Task: estimate the r2SCAN result for Rb3RuF6 (rubidium ruthenium fluoride) (space group P-1, #2).
Answer: electron effective mass m_e* at 8° from a 14 m_e and effective mass of electrons at an angle of 8° to [01−1] 19 m_e